tetragonal Mg₂MoO₄ (P4₁22), at 300 K by r2SCAN+U -> lattice thermal conductivity 15 W/(m K), isotopically pure lattice thermal conductivity 15 W/(m K), lattice thermal conductivity in 100 nm grains 7.6 W/(m K), lattice thermal diffusivity 5.4 mm²/s, isochoric heat capacity 2.73 MJ/(m³ K), heat capacity weighted anharmonic linewidth percent of frequency 0.94
rhombohedral Tl₂BiU₃O₁₂ (R-3m) by r²SCAN -> magnetisation 0.032 T
rhombohedral Ga (R-3m), at 2 GPa by GGA-PBEsol -> lowest optical phonon at the zone centre (negative if imaginary) 11.43 cm⁻¹
NaLi2GdBi2 (P-3m1) by r²SCAN -> volume 24.5 Å³ per atom
rhombohedral Mn₃WO₆ (R-3), at 300 K by r2SCAN+U -> lattice thermal conductivity 2.0 W/(m K), isotopically pure lattice thermal conductivity 2.0 W/(m K), lattice thermal conductivity in 100 nm grains 1.8 W/(m K), lattice thermal diffusivity 0.73 mm²/s, isochoric heat capacity 2.78 MJ/(m³ K), heat capacity weighted anharmonic linewidth percent of frequency 6.0
orthorhombic BaCa₂MoN₄ (Pmn2₁) by r²SCAN -> nearest neighbours (Mo–N) 1.86 Å, nearest neighbours (Ca–N) 2.33 Å, nearest neighbours (Ba–N) 2.62 Å
monoclinic CaMgCuGa (C2/m) by r²SCAN -> plasma frequency 4.34 eV, rms Fermi velocity 6.52 ×10⁵ m/s, resistivity times mean free path 18.0 ×10⁻¹⁶ Ω m², lowest plasma frequency 3.80 eV, highest plasma frequency 4.79 eV, resistivity times mean free path along best axis 14.8 ×10⁻¹⁶ Ω m²
trigonal NiPdPuO₆ (P-31c) by r2SCAN+U -> electrons per atom (filled shells, Ni 3d) 8.1, band centre from the valence band top (filled shells, Ni 3d) -3.16 eV, electrons per atom (filled shells, Pd 4d) 7.9, band centre from the valence band top (filled shells, Pd 4d) -4.38 eV, electrons per atom (filled shells, Pu 6d) 1.5, band centre from the valence band top (filled shells, Pu 6d) -4.32 eV